Al2In2Zn2AgLi3S10 [P1]
functional: r²SCAN+rVV10
rigidity modulus: 22 GPa
Young's modulus of elasticity: 58 GPa

Pt4RhV5 [P4/mmm]
functional: DFT (r2SCAN)
rigidity modulus: 129 GPa
Young's modulus of elasticity: 324 GPa
Poisson's ratio: 0.26
density ρ: 13.4 g/cm^3
hydrostatic bulk modulus: 223 GPa
universal anisotropic index: 0.85

Nb2HfSb [Cmcm]
functional: DFT (r2SCAN)
rigidity modulus: 46.6 GPa
Young's modulus of elasticity: 127 GPa
Poisson's ratio: 0.36
density ρ: 10.1 g/cm^3
hydrostatic bulk modulus: 152 GPa
universal anisotropic index: 1.6

Tl2ThTe3 [C2/m]
functional: r²SCAN+rVV10
rigidity modulus: 15 GPa
Young's modulus of elasticity: 40 GPa

Sn2Rh4YCa [P-6m2]
functional: DFT (r2SCAN)
rigidity modulus: 40.4 GPa
Young's modulus of elasticity: 105 GPa
Poisson's ratio: 0.30
density ρ: 8.20 g/cm^3
hydrostatic bulk modulus: 80.4 GPa
universal anisotropic index: 0.43

Cr2TaSi6 [C222]
functional: DFT (r2SCAN)
rigidity modulus: 158 GPa
Young's modulus of elasticity: 370 GPa
Poisson's ratio: 0.17
density ρ: 6.59 g/cm^3
hydrostatic bulk modulus: 188 GPa
universal anisotropic index: 0.02

Zr2(PO4)2(SO4) [Cc]
functional: DFT (r2SCAN)
rigidity modulus: 32.3 GPa
Young's modulus of elasticity: 84.8 GPa
Poisson's ratio: 0.31
density ρ: 2.97 g/cm^3
hydrostatic bulk modulus: 59.5 GPa
universal anisotropic index: 2.4

LaMg4Co [Pmma]
functional: DFT (r2SCAN)
rigidity modulus: 25.7 GPa
Young's modulus of elasticity: 64.3 GPa
Poisson's ratio: 0.25
density ρ: 3.60 g/cm^3
hydrostatic bulk modulus: 42.4 GPa
universal anisotropic index: 1.4

ScPo [P63/mmc]
functional: DFT (r2SCAN)
rigidity modulus: 25 GPa
Young's modulus of elasticity: 65 GPa

C12H18MoN6O3 [R-3]
functional: r²SCAN+rVV10
rigidity modulus: 7.0 GPa
Young's modulus of elasticity: 18.4 GPa
Poisson's ratio: 0.32
density ρ: 1.85 g/cm^3
hydrostatic bulk modulus: 15.1 GPa
universal anisotropic index: 2.7

Hf3Ba4O10 [I4/mmm]
functional: DFT (r2SCAN)
rigidity modulus: 81.8 GPa
Young's modulus of elasticity: 206 GPa
Poisson's ratio: 0.26
density ρ: 7.86 g/cm^3
hydrostatic bulk modulus: 143 GPa
universal anisotropic index: 0.25

BaF3 [Pmmn]
functional: DFT (r2SCAN)
rigidity modulus: 17.2 GPa
Young's modulus of elasticity: 47.1 GPa
Poisson's ratio: 0.37
density ρ: 4.84 g/cm^3
hydrostatic bulk modulus: 57.5 GPa
universal anisotropic index: 1.0

Sr2MnRuO6 [I4/m]
functional: r²SCAN+U
rigidity modulus: 77.7 GPa
Young's modulus of elasticity: 200 GPa
Poisson's ratio: 0.29
density ρ: 5.91 g/cm^3
hydrostatic bulk modulus: 154 GPa
universal anisotropic index: 0.37

AlLa2N3 [C2/c]
functional: DFT (r2SCAN)
rigidity modulus: 66.1 GPa
Young's modulus of elasticity: 170 GPa
Poisson's ratio: 0.29
density ρ: 6.26 g/cm^3
hydrostatic bulk modulus: 131 GPa
universal anisotropic index: 0.73

GaPt3Ca2 [R-3m]
functional: DFT (r2SCAN)
rigidity modulus: 52.8 GPa
Young's modulus of elasticity: 139 GPa
Poisson's ratio: 0.32
density ρ: 11 g/cm^3
hydrostatic bulk modulus: 127 GPa
universal anisotropic index: 0.98

In2MgAgTe4 [Fmm2]
functional: r²SCAN+rVV10
rigidity modulus: 11.8 GPa
Young's modulus of elasticity: 31.5 GPa
Poisson's ratio: 0.34
density ρ: 5.31 g/cm^3
hydrostatic bulk modulus: 27.5 GPa
universal anisotropic index: 2.5

α-Ta5Si3 [I4/mcm]
functional: DFT (r2SCAN)
rigidity modulus: 125 GPa
Young's modulus of elasticity: 316 GPa
Poisson's ratio: 0.27
density ρ: 13 g/cm^3
hydrostatic bulk modulus: 224 GPa
universal anisotropic index: 0.18
experiment: density = 13.06 g/cm³ (X-ray)

Al2ZnNi3 [P4/mmm]
functional: DFT (r2SCAN)
rigidity modulus: 66.4 GPa
Young's modulus of elasticity: 177 GPa
Poisson's ratio: 0.33
density ρ: 7.00 g/cm^3
hydrostatic bulk modulus: 174 GPa
universal anisotropic index: 4.5

DyAsTe [Pnma]
functional: DFT (r2SCAN)
rigidity modulus: 47.3 GPa
Young's modulus of elasticity: 116 GPa
Poisson's ratio: 0.23
density ρ: 8.01 g/cm^3
hydrostatic bulk modulus: 70.3 GPa
universal anisotropic index: 0.24

NaGe3P3 [Pmc21]
functional: DFT (r2SCAN)
rigidity modulus: 20 GPa
Young's modulus of elasticity: 50 GPa

Zr6CON2 [R3]
functional: DFT (r2SCAN)
rigidity modulus: 113 GPa
Young's modulus of elasticity: 284 GPa
Poisson's ratio: 0.26
density ρ: 6.83 g/cm^3
hydrostatic bulk modulus: 194 GPa
universal anisotropic index: 0.01

Eu2OI2 [Ibam]
functional: r²SCAN+rVV10
rigidity modulus: 12.4 GPa
Young's modulus of elasticity: 32.9 GPa
Poisson's ratio: 0.33
density ρ: 6.42 g/cm^3
hydrostatic bulk modulus: 30.7 GPa
universal anisotropic index: 2.4

Pd3Cu2Se4 [P21/c]
functional: r²SCAN+rVV10
rigidity modulus: 30 GPa
Young's modulus of elasticity: 80 GPa

CeNbRu2 [P4/mmm]
functional: DFT (r2SCAN)
rigidity modulus: 45 GPa
Young's modulus of elasticity: 125 GPa